Computed values

crystal  space group  method  remark  result
orthorhombic Au5 Ru1 Zn6  Cmmm  r2SCAN meta-GGA  -  plasma frequency 5.33 eV; rms Fermi velocity 6.88 ×10⁵ m/s; resistivity times mean free path 13.4 ×10⁻¹⁶ Ω m²; lowest plasma frequency 4.26 eV; highest plasma frequency 6.42 eV; resistivity times mean free path along best axis 9.88 ×10⁻¹⁶ Ω m²
cubic BaNbO3(100) deposited on cubic PbS(100)  -  r2SCAN+rVV10  -  shortest distance across 2.59 Å
rhombohedral Al2 C1 N1 O1 Sc1  R-3m  r2SCAN meta-GGA  -  lattice constant a 3.226 Å; lattice constant c 44.40 Å; density 3.508 g/cm³; mean distance to the nearest neighbour 1.968 Å; shortest distance from O to its first shell of neighbours 1.856 Å; longest distance from O to its first shell of neighbours 1.856 Å
orthorhombic Ag2 Ca5 Pd2  Cmce  r2SCAN meta-GGA  -  nearest neighbours (Pd–Pd) 2.75 Å; nearest neighbours (Ca–Pd) 3.04 Å; nearest neighbours (Ca–Ag) 3.12 Å
orthorhombic Au10 La1 Sr1  Pmmm  r2SCAN meta-GGA  -  states at the Fermi level per eV per atom of its element (Sr 4d) 0.51; states at the Fermi level per eV per atom of its element (La 5d) 1.01; states at the Fermi level per eV per atom of its element (La 4f) 0.12; states at the Fermi level per eV per atom of its element (Au 5d) 0.11
monoclinic Al1 Ba1 Ga1 O4  C2  r2SCAN meta-GGA  -  largest longitudinal e 0.94 C/m²; largest longitudinal d 10.1 pC/N; largest shear d 15.3 pC/N; size of hydrostatic d 6.0 pC/N; largest longitudinal g 113 mV m/N; largest thickness coupling k2 8.6 %
orthorhombic N4 Pu1 Sm2  Pbam  r2SCAN meta-GGA  4f levels left out  energy above hull 0.0 meV/atom; density 9.69 g/cm³; net moment without 4f moments 0.00 μB per formula unit
La2NiCu3Ge4  P-4m2  r2SCAN meta-GGA  -  mean Bader basin volume (La) 21.2 Å³; mean Bader basin volume (Ni) 14.8 Å³; mean Bader basin volume (Cu) 14.7 Å³; mean Bader basin volume (Ge) 19.3 Å³
hexagonal Ag1 Lu1 Si1  P-62m  r2SCAN meta-GGA  -  field gradient Vzz (Lu) 6.99 ×10²¹ V/m²; field gradient's asymmetry (Lu) 0.75; quadrupole coupling size (Lu) 590 MHz; highest NQR line (Lu) 119 MHz; field gradient Vzz (Ag) -1.65 ×10²¹ V/m²; field gradient's asymmetry (Ag) 0.16
orthorhombic Al2 Ca3 Si2  Immm  r2SCAN with spin–orbit coupling  The undoped crystal's own electrons and holes change the coefficient by 10 μV/K or more up to 10²¹ per cm³ at 300 K, up to 10²¹ at 600 K and up to 10²¹ at 900 K, and the second set's often at heavier doping and lower temperature too. Those values, of which some even have their sign reversed, hang on the overlap, and on giving electrons and holes the same relaxation time. r2SCAN can close a real gap. HSE06 gives these bands no gap  undoped Seebeck coefficient (300 K) 0 μV/K; undoped Seebeck coefficient (600 K) -2 μV/K; undoped Seebeck coefficient (900 K) -4 μV/K
monoclinic B1 F6 H1 Rb2  Cm  r2SCAN shifted to the HSE06 gap  -  onset of direct absorption at 1 per μm 9.19 eV; calculated onset above band gap 0.24 eV; onset of direct absorption at 10 per μm 11.13 eV; direct absorption at 589 nm 0.00 per μm; efficiency of an ideal solar cell 0.5 μm thick by direct absorption 0.0 %
C18H24CdN10O6  P-1  r2SCAN+rVV10  -  formation energy -0.17 eV per atom